Simulation summary

formula; symmetry; system; method; result
AgCl₆Cs₂Hg; I4/mmm; -; r²SCAN+rVV10; "energy above hull (E_hull) 9 meV per atom; cohesive energy per atom 2.78 eV atom⁻¹; mass density 4.51 g cm⁻³; ΔH_f (incl. SOC) -1.447 eV atom⁻¹"
Ga₅Mg₂; I4/mmm; point defect Cu_Mg, 1 in 12; r²SCAN+SOC; mean density of states in a window of roughly ±0.4 eV centred on E_F 0.246 states/eV per atom
Y3PO3; C2/m; -; HSE06; calculated E_gap 2.1 eV
O₄PaW; I4̄m2; -; r²SCAN+U; net magnetization 0.0 Bohr magnetons per atom
Ge₂HfO₈Ti; C2/m; -; HSEsol; calculated E_gap 3.0 eV
calcium disulfide; I4/mcm; -; r2SCAN; "number of electrons in occupied 3p states per S atom 4.8; barycentre of the filled part of the S 3p band referenced to the valence band edge E_v -3.64 eV"
AsSbTe₃; Pnma; -; r²SCAN + spin-orbit coupling; "energy separation of the spin-split valence bands 0.00 meV; valence-band linear Rashba/Dresselhaus spin-splitting coefficient 0.00 eV Å; conduction band spin-splitting energy 0.00 meV; coefficient α of the linear-in-k spin splitting in the conduction band 0.00 eV Å"
Nb₂Pd₃Pt₄; C2/m; -; r2SCAN; "V_zz(Nb) 3.16 ×10²¹ V/m²; EFG asymmetry (Nb) 0.90; magnitude of the Nb quadrupole coupling constant 24.5 MHz; frequency of the uppermost Nb NQR line 3.79 MHz"
Au₃Cu; Pm3̄m; -2% biaxial strain in the (111) plane; EAM (force field); "E_strained − E_unstrained 9.600 meV per atom; average in-plane stress (tensile positive) -5.253 GPa"
Fr₂Se₃Th; C2/m; -; r²SCAN+rVV10; "average QTAIM atomic volume of Fr 43.8 Å³; average QTAIM atomic volume of Th 23.1 Å³; average QTAIM atomic volume of Se 40.5 Å³"
SmBi2O4Cl; P4/mmm; electrons; r²SCAN + spin-orbit coupling; "highest power factor normalised by the relaxation time at room temperature 2.5 ×10¹⁰ W/(m K² s); highest power factor normalised by the relaxation time at 600 K 6.8 ×10¹⁰ W/(m K² s); highest power factor normalised by the relaxation time at 900 K 12 ×10¹⁰ W/(m K² s)"
CIn₂Ni₆; Fm3̄m; point defect V_C⁰, 36-atom cell; r2SCAN; mean density of states in a window of roughly ±0.4 eV centred on E_F 0.482 states/eV per atom
CsF₄IO; Pnma; -; HSE06; "calculated direct band gap 6.64 eV; calculated band gap with SOC 6.49 eV; calculated minimum direct band gap with spin-orbit coupling 6.49 eV"
Ge₂RuZr₂; C2/m; -; r2SCAN; "mean Bader charge on zirconium atoms 1.46 e; mean Bader charge on ruthenium atoms -0.98 e; mean Bader charge on germanium atoms -0.97 e"
ZnInGaSe3S; P1; -; r²SCAN+rVV10; "number of electrons in occupied 3d states per Zn atom 10; barycentre of the filled part of the Zn 3d band referenced to the valence band edge E_v -6.24 eV; number of electrons in occupied 5s states per In atom 1.0; barycentre of the filled part of the In 5s band referenced to the valence band edge E_v -5.92 eV; number of electrons in occupied 5p states per In atom 1.6; number of electrons in occupied 4s states per Ga atom 1.0"
LaNPtSi; P4/nmm; -; r2SCAN; "imaginary part of the dielectric constant due to interband transitions at 3 eV 7.0; imaginary part of the dielectric constant due to interband transitions at 5 eV 7.6"
C₂₆H₂₂N₆; P1̄; -; r²SCAN+rVV10 shifted to the HSE06 gap; "n_∞ 1.91; electronic dielectric constant 3.66; 589 nm refractive index 2.03; zero-frequency electronic birefringence Δn(0) 0.410; birefringence value (Δn) at λ = 589 nm 0.549; Abbe's number 7.6"
Ca₂GaS₅Sc; Cmc2₁; p-type conduction; HSE06 + spin-orbit coupling; "highest power factor normalised by the relaxation time at room temperature 6.2 ×10¹⁰ W/(m K² s); highest power factor normalised by the relaxation time at 600 K 16 ×10¹⁰ W/(m K² s); highest power factor normalised by the relaxation time at 900 K 25 ×10¹⁰ W/(m K² s)"
Al₄BaS₇; Pmn2₁; -; r2SCAN; "rms displacement u_rms of S along [100] at T = 298 K 0.105 Å; rms displacement of S along the b axis at 298 K 0.113 Å; r.m.s. amplitude of thermal vibration of S along the c-axis at T = 298 K 0.111 Å"
barium iodate; C2/c; electron transport; HSE06 + spin-orbit coupling; "Seebeck coefficient α for a doping density of 1e+18/cm³ at 600 K -684 uV/K; Seebeck coefficient α for a doping density of 1e+19/cm³ at 600 K -485 uV/K; Seebeck coefficient α for a doping density of 1e+20/cm³ at 600 K -289 uV/K; Seebeck coefficient α for a doping density of 1e+21/cm³ at 600 K -103 uV/K"
Br₅CoCs₃; I4/mcm; -; r²SCAN+U+rVV10; "r.m.s. amplitude of thermal vibration of Cs along the c-axis at T = 298 K 0.178 Å; rms thermal displacement of Cs atoms normal to the c axis at 298 K 0.169 Å; r.m.s. amplitude of thermal vibration of Co along the c-axis at T = 298 K 0.136 Å; rms thermal displacement of Co atoms normal to the c axis at 298 K 0.159 Å; r.m.s. amplitude of thermal vibration of Br along the c-axis at T = 298 K 0.179 Å; rms thermal displacement of Br atoms normal to the c axis at 298 K 0.184 Å"
B₄Ta₂Ti; Immm; -; r2SCAN; "modulus of rigidity (G) 238 GPa; E 560 GPa; Poisson ratio (ν) 0.17; mass density 10.7 g cm⁻³; bulk modulus of elasticity 286 GPa; universal anisotropy index (5G_V/G_R + K_V/K_R − 6) 0.10"
F₄HKOTe; P2₁; -; r2SCAN; "bulk/shear modulus ratio 2.31; speed of sound (longitudinal) 3.04 km/s; transverse speed of sound 1.59 km/s; Debye velocity 1.78 km/s; Debye temperature (Θ_D) 213 K; minimum lattice thermal conductivity 0.56 W m-1 K-1"
PbRu₂S₆; P3̄1m; -; MACE-MPA-0 (machine-learned potential); atomic volume 20 Å^3/atom
BrClCu₂IK; P2₁/m; -; r²SCAN+rVV10; "magnitude of the Cu quadrupole coupling constant 12.0 MHz; frequency of the uppermost Cu NQR line 6.20 MHz; V_zz(I) 32.7 ×10²¹ V/m²; EFG asymmetry (I) 0.24; magnitude of the I quadrupole coupling constant 544 MHz; frequency of the uppermost I NQR line 161 MHz"
ordered AgTe₀.₅S₁.₅; Cc; point defect Cl_S, site 4a at 0.26 0.46 0.68; r²SCAN with HSE06 band edges; "ZPL (e⁻ capture at q = +1) 1.19 eV; relaxation energy E_rel (electron capture, initial charge +1) 0.59 eV; avg. phonon energy (e⁻ capture at q = +1) 20 meV; lower-bound Huang-Rhys factor for capture of an electron by the defect with charge +1 30.0; classical barrier for nonradiative electron capture in the +1 charge state 0.15 eV; luminescence peak if a centre of charge +1 captures an electron radiatively 0.59 eV"
tetragonal tungsten trioxide; P4/ncc; point defect V_W⁰, W-rich; r2SCAN; ΔM_tot 0.0 μ_B
CsAlP2Se6S; C2; -; HSE06; "calculated direct band gap 2.53 eV; calculated band gap with SOC 2.50 eV"
F₆IrMg; R3̄; -; r2SCAN; heat capacity per unit mass at constant volume and 298 K 0.493 J/g·K
Ga₄Pt₁₃Y₆; Im3̄m; (211) surface, terminated by half a plane of Pt over Pt; r2SCAN; vacuum work function 3.7 eV
rocksalt cesium bromide; -; -; r²SCAN+rVV10 and r²SCAN; "electron Fröhlich parameter α_e 3.71; stabilisation energy of the electron polaron 55 meV; e⁻ polaron eff. mass 0.87 m_0; mean polar LO phonon energy 14 meV"
ordered Hf₀.₅Zr₂.₅N₄; P2₁/m; -; r2SCAN; "modulus of rigidity (G) 99 GPa; E 255 GPa"